Computed values

Within r2SCAN meta-GGA, YAgIn₅ [No. 123] is found to have an interband imaginary permittivity ε″ at 0.5 eV of 89, an interband imaginary permittivity ε″ at 0.75 eV of 61, an interband imaginary permittivity ε″ at 1 eV of 40, an interband imaginary permittivity ε″ at 1.25 eV of 37, an interband imaginary permittivity ε″ at 1.5 eV of 30 and an interband imaginary permittivity ε″ at 2 eV of 22.

Within r2SCAN meta-GGA, Zr₃Ir [No. 63] is found to have an interband imaginary permittivity ε″ at 0.5 eV of 95, an interband imaginary permittivity ε″ at 0.75 eV of 66, an interband imaginary permittivity ε″ at 1 eV of 48, an interband imaginary permittivity ε″ at 1.25 eV of 39, an interband imaginary permittivity ε″ at 1.5 eV of 33 and an interband imaginary permittivity ε″ at 2 eV of 22.

Y2PtSn4 [Amm2] was studied in r2SCAN meta-GGA, where its interband imaginary permittivity ε″ at 3 eV equals 15 and its interband imaginary permittivity ε″ at 5 eV equals 8.7.

Within r2SCAN meta-GGA, LaMgAuGe₂ [No. 119] is found to have an interband imaginary permittivity ε″ at 3 eV of 16 and an interband imaginary permittivity ε″ at 5 eV of 9.3.

Within r2SCAN meta-GGA, Ti₄Nb₃Al₉ [No. 123] is found to have an interband imaginary permittivity ε″ at 3 eV of 15 and an interband imaginary permittivity ε″ at 5 eV of 8.8.

Within r2SCAN meta-GGA, BaIrSn5 [P4/mmm] is found to have an interband imaginary permittivity ε″ at 0.5 eV of 66, an interband imaginary permittivity ε″ at 0.75 eV of 53, an interband imaginary permittivity ε″ at 1 eV of 49, an interband imaginary permittivity ε″ at 1.25 eV of 35, an interband imaginary permittivity ε″ at 1.5 eV of 29 and an interband imaginary permittivity ε″ at 2 eV of 24.

Pd₃Cd₂In₂ [No. 166] was studied in r2SCAN meta-GGA, where its interband imaginary permittivity ε″ at 3 eV equals 7.4 and its interband imaginary permittivity ε″ at 5 eV equals 5.4.

Within r2SCAN meta-GGA, Dy₄RhCd [No. 216] is found to have an interband imaginary permittivity ε″ at 0.5 eV of 72, an interband imaginary permittivity ε″ at 0.75 eV of 46, an interband imaginary permittivity ε″ at 1 eV of 38, an interband imaginary permittivity ε″ at 1.25 eV of 36, an interband imaginary permittivity ε″ at 1.5 eV of 21 and an interband imaginary permittivity ε″ at 2 eV of 19.

Within r2SCAN meta-GGA, Au2ZrGe [P4/mmm] is found to have an interband imaginary permittivity ε″ at 0.5 eV of 64, an interband imaginary permittivity ε″ at 0.75 eV of 47, an interband imaginary permittivity ε″ at 1 eV of 40, an interband imaginary permittivity ε″ at 1.25 eV of 33, an interband imaginary permittivity ε″ at 1.5 eV of 31 and an interband imaginary permittivity ε″ at 2 eV of 26.

Within r2SCAN meta-GGA, Y₂CoAl₄Ge₂ [No. 139] is found to have an interband imaginary permittivity ε″ at 3 eV of 17 and an interband imaginary permittivity ε″ at 5 eV of 12.

Nb3V8Sb [P3m1] was studied in r2SCAN meta-GGA, where its interband imaginary permittivity ε″ at 3 eV equals 22 and its interband imaginary permittivity ε″ at 5 eV equals 12.

Within r2SCAN meta-GGA, BaPb3-type YAl₃ is found to have an interband imaginary permittivity ε″ at 0.5 eV of 60, an interband imaginary permittivity ε″ at 0.75 eV of 33, an interband imaginary permittivity ε″ at 1 eV of 31, an interband imaginary permittivity ε″ at 1.25 eV of 33, an interband imaginary permittivity ε″ at 1.5 eV of 33 and an interband imaginary permittivity ε″ at 2 eV of 28.